{"formula": "K4CuCl5", "sg": "P21/m, No. 11", "xc": "r2SCAN", "cell volume (Z = 2) [Å³]": 592.4, "volume per atom [Å³]": 29.62}
{"formula": "Li6WO6", "sg": "R-3, No. 148", "xc": "r2SCAN", "unit cell volume (hexagonal axes, Z = 3) [Å³]": 366.1, "volume per atom [Å³]": 9.387}
{"formula": "Hg2O", "sg": "Pn-3m, No. 224", "xc": "PBEsol", "cell volume V (6 atoms) [Å³]": 136.6}
{"formula": "Ta5VPt2", "sg": "P-4m2, No. 115", "xc": "r2SCAN", "volume of the unit cell (8 atoms) [Å³]": 134.2}
{"formula": "TiIn23Al8P32", "sg": "P-42m, No. 111", "xc": "r2SCANh", "unit cell volume [Å³]": 1545, "number of formula units Z": 1}
{"formula": "Zr2Si", "sg": "P-62m, No. 189", "xc": "r2SCAN", "conventional cell volume (9 atoms) [Å³]": 178.5, "volume per atom [Å³]": 19.84}
{"formula": "CdAl4Sb4Se", "sg": "R3m, No. 160", "xc": "HSE06", "volume of the conventional unit cell (hexagonal axes, Z = 3) [Å³]": 878.2}
{"formula": "In2SMoO8", "sg": "Cmmm, No. 65", "xc": "r2SCAN+D3(BJ)", "cell volume V [Å³]": 261.7, "number of formula units Z": 2, "volume per atom [Å³]": 10.90}
{"formula": "AmO", "sg": "Fm-3m, No. 225", "xc": "r2SCAN", "conventional cell volume [Å³]": 128.2, "number of formula units Z": 4, "volume per atom [Å³]": 16.02}
{"formula": "CsCl-type NiMn", "xc": "revPBE", "conventional cell volume [Å³]": 25.57, "number of atoms in the cell": 2}
{"formula": "RbNiPaS3", "sg": "Cmcm", "xc": "r2SCAN", "unit cell volume [Å³]": 577.0, "number of formula units Z": 4}
{"formula": "Fe2V2O7", "sg": "C2/c, No. 15", "xc": "PET-OMat-S (machine-learned potential)", "conventional cell volume (Z = 4) [Å³]": 636.3, "volume per atom [Å³]": 14.46}
{"formula": "MgTaNbO6", "sg": "P21212, No. 18", "xc": "r2SCAN", "volume of the conventional unit cell [Å³]": 408.6, "number of atoms in the cell": 36}
{"formula": "ordered Sn0.125Ge0.875", "sg": "Cm, No. 8", "xc": "GFN1-xTB (tight binding)", "volume of the unit cell [Å³]": 402.9, "number of atoms in the cell": 16}
{"formula": "Nb2V3Mo", "sg": "R-3m, No. 166", "xc": "r2SCAN+rVV10", "conventional cell volume (hexagonal axes) [Å³]": 278.7, "number of formula units Z": 3, "volume per atom [Å³]": 15.48}
{"formula": "SrZn2MoN4", "sg": "Ama2", "xc": "r2SCAN", "unit-cell volume (Z = 4) [Å³]": 454.4}
{"formula": "MgZn6O7", "sg": "Imm2, No. 44", "xc": "PBE", "unit cell volume (Z = 2) [Å³]": 346.0}
{"formula": "La4AuBr5", "sg": "C2/m", "xc": "r2SCAN+rVV10", "unit cell volume (20 atoms) [Å³]": 668.0}
{"formula": "Cd3SiO5", "sg": "P4/nmm, No. 129", "xc": "r2SCAN", "conventional cell volume [Å³]": 232.9, "number of formula units Z": 2, "volume per atom [Å³]": 12.94}
{"formula": "MgNi2Ga", "sg": "P4/mmm, No. 123", "xc": "HSE06", "volume of the conventional unit cell [Å³]": 50.62, "number of formula units Z": 1}
{"formula": "Tl2WO4", "sg": "P-1, No. 2", "xc": "r2SCAN+U", "conventional cell volume (14 atoms) [Å³]": 255.8}
{"formula": "chalcopyrite AgInS2", "xc": "LDA", "cell volume V (Z = 4) [Å³]": 372.9}
{"formula": "L10-ordered MnGa", "xc": "PBE", "unit cell volume [Å³]": 26.96, "number of atoms in the cell": 2}
{"formula": "Sn3SSe5", "sg": "P3m1, No. 156", "xc": "r2SCAN+rVV10", "conventional cell volume (Z = 1) [Å³]": 232.0}
{"formula": "PdNiSi4", "sg": "R-3m, No. 166", "xc": "PBE", "unit-cell volume (hexagonal axes, 18 atoms) [Å³]": 269.0}
{"formula": "TiO2-II", "sg": "Pbcn", "xc": "SevenNet-0 (machine-learned potential)", "unit cell volume [Å³]": 126.0, "number of atoms in the cell": 12}
{"formula": "Ba6Hf3TaMoTcO18", "sg": "Pm", "xc": "r2SCAN", "conventional cell volume [Å³]": 422.1, "number of atoms in the cell": 30, "volume per atom [Å³]": 14.07}
{"formula": "LaPtAl4", "sg": "Cmcm", "xc": "r2SCAN+rVV10", "volume of the conventional unit cell (24 atoms) [Å³]": 465.8}
{"formula": "Pb3Nb2SnO9", "sg": "Pm, No. 6", "xc": "rSCAN", "volume of the conventional unit cell (Z = 1) [Å³]": 233.0}
{"formula": "Li2ThTe3", "sg": "C2/m, No. 12", "xc": "r2SCANh", "volume of the unit cell [Å³]": 716.9, "number of formula units Z": 4}
{"formula": "ordered InAs0.75P0.25", "sg": "P-43m, No. 215", "xc": "PET-OMat-S (machine-learned potential)", "unit cell volume (8 atoms) [Å³]": 230.7}
{"formula": "Zn5S2SeTe2", "sg": "R3m, No. 160", "xc": "Stillinger-Weber (force field)", "cell volume V (hexagonal axes) [Å³]": 718.0, "number of formula units Z": 3, "volume per atom [Å³]": 23.93}